trigonal Zr₂SSe₂Te in No. 156 by rVV10 => softest optical mode frequency at q = 0 (negative if unstable) 25.07 cm-1
B19 TiPd, +2.4% equibiaxial strain in (100) by DFT (LDA) => softest optical mode frequency at q = 0 (negative if unstable) 68.27 cm-1
orthorhombic Ga₂TeSe in No. 62 by rVV10 => softest optical mode frequency at q = 0 (negative if unstable) 14.64 cm-1
Cs2Na2Mg4As3P in I4mm, at 8 GPa by DFT-PBEsol => softest optical mode frequency at q = 0 (negative if unstable) 60.65 cm-1
tetragonal VCo₃Al₂ in No. 123, [001] axis strained uniaxially by +2.4% by DFT (r2SCAN) (remark: doubtful: the cells may be in different spin or electronic states, so their differences needn't come from the stated change) => softest optical mode frequency at q = 0 (negative if unstable) 156.7 cm-1
tetragonal Na₂GaAlO₄ in No. 82 by DFT (r2SCAN) => softest optical mode frequency at q = 0 (negative if unstable) 144.4 cm-1
K3RbAu2Sb2 in Pm by DFT (r2SCAN) => softest optical mode frequency at q = 0 (negative if unstable) 33.92 cm-1
cubic Hf₂ZnGa in No. 225 by PET-MAD-S 1.6 (machine-learned potential) => softest optical mode frequency at q = 0 (negative if unstable) 134.1 cm-1
LuTaS4 in P2/m by HSE06+D3(BJ) => softest optical mode frequency at q = 0 (negative if unstable) -114.3 cm-1
trigonal InGa₂AlP₄ in No. 156 by DFT-PBEsol => softest optical mode frequency at q = 0 (negative if unstable) 50.86 cm-1, direction-averaged lattice contribution to the thermal conductivity at room temperature 34.43 W/m·K, lattice thermal conductivity perpendicular to the c axis at room temperature 40.11 W/m·K, average κ_L at room temperature (isotopically pure) 35.32 W/m·K
hexagonal Mg₂NCl in No. 194 by DFT (r2SCAN) => softest optical mode frequency at q = 0 (negative if unstable) 56.41 cm-1, direction-averaged lattice contribution to the thermal conductivity at room temperature 10.68 W/m·K, lattice thermal conductivity perpendicular to the c axis at room temperature 13.04 W/m·K, c-axis phonon thermal conductivity κ_ph at room temperature 5.958 W/m·K, average κ_L at room temperature (isotopically pure) 11.23 W/m·K
NbV3Ni8 in Immm, +0.5% biaxial strain in the (001) plane by DFT (r2SCAN) => softest optical mode frequency at q = 0 (negative if unstable) -70.05 cm-1
trigonal SnGeSiO₆ in No. 149, -1.5% equibiaxial strain in (0001) by SevenNet-l3i5 (machine-learned potential) => softest optical mode frequency at q = 0 (negative if unstable) 209.7 cm-1
trigonal Cu₂In₃ in No. 164 by PET-OMAD-S (machine-learned potential) => softest optical mode frequency at q = 0 (negative if unstable) 61.96 cm-1
ZnSe in Fm-3m, +1% biaxial strain in the (001) plane by DFT-PBEsol => softest optical mode frequency at q = 0 (negative if unstable) 54.64 cm-1
monoclinic CoC₂N₂SeS in No. 8 by r2SCAN+rVV10 => softest optical mode frequency at q = 0 (negative if unstable) 102.3 cm-1
tetragonal scheelite LuNbO₄ by DFT-PBEsol => softest optical mode frequency at q = 0 (negative if unstable) 99.81 cm-1, orientationally averaged electronic relative permittivity ε_r,∞ 5.043, directionally averaged long-wavelength refractive index 2.246, birefringence Δn (n_e − n_o) -0.079
Co2PtPdSi2 in P4mm, +1.5% uniaxial strain along [110] by PET-OMat-S (machine-learned potential) => softest optical mode frequency at q = 0 (negative if unstable) 85.19 cm-1
orthorhombic C₆H₉FO₄ in No. 19 by r2SCAN+D3(BJ) => softest optical mode frequency at q = 0 (negative if unstable) 43.20 cm-1
monoclinic MgZrF₆ in No. 12 by DFT-PBEsol => softest optical mode frequency at q = 0 (negative if unstable) 25.61 cm-1, orientationally averaged electronic relative permittivity ε_r,∞ 2.038, directionally averaged long-wavelength refractive index 1.428
tetragonal YScIn₂N₄ in No. 99, +1% equibiaxial strain in (001) by SevenNet-l3i5+D3(BJ) (machine-learned potential) => softest optical mode frequency at q = 0 (negative if unstable) 102.6 cm-1
SrCa2Au in P4mm by PET-OMat-S (machine-learned potential) => softest optical mode frequency at q = 0 (negative if unstable) 63.78 cm-1
rhombohedral Ti₄Ru₃ in No. 148 by DFT-PBEsol => softest optical mode frequency at q = 0 (negative if unstable) 164.4 cm-1
orthorhombic TiW₂C₂ in No. 71, at the lattice parameters of TiNb₂C₂ by DFT (r2SCAN) => softest optical mode frequency at q = 0 (negative if unstable) 130.8 cm-1
tetragonal BeCd₄Se₅ in No. 82, at 2 gigapascals by DFT (r2SCAN) => softest optical mode frequency at q = 0 (negative if unstable) 50.22 cm-1, orientationally averaged electronic relative permittivity ε_r,∞ 6.359, directionally averaged long-wavelength refractive index 2.522
K3Ag2AuF6 in C2/m by HISS+SOC => softest optical mode frequency at q = 0 (negative if unstable) 19.28 cm-1
monoclinic In₃Ga₂P₄Sb in No. 8, +0.75% shear, axes [100] and [010] by DFT-PBEsol => softest optical mode frequency at q = 0 (negative if unstable) 53.74 cm-1
L12 NbRu3 in Pm-3m, -2.4% biaxial strain in the (111) plane by DFT-PBEsol => softest optical mode frequency at q = 0 (negative if unstable) 146.1 cm-1
trigonal AcScTeO₆ in No. 149 by r2SCAN+D3(BJ) => softest optical mode frequency at q = 0 (negative if unstable) 90.70 cm-1, orientationally averaged electronic relative permittivity ε_r,∞ 3.613, directionally averaged long-wavelength refractive index 1.901, birefringence Δn (n_e − n_o) -0.097
rhombohedral Cu₂RuBr₆ in No. 148 by rVV10 => softest optical mode frequency at q = 0 (negative if unstable) 53.04 cm-1
trigonal TiMoS₃Te in No. 156 by rVV10 => softest optical mode frequency at q = 0 (negative if unstable) 28.82 cm-1
hexagonal ScCuSi in No. 194, +0.8% equibiaxial strain in (0001) by PET-MAD-S 1.6 (machine-learned potential) => softest optical mode frequency at q = 0 (negative if unstable) -124.2 cm-1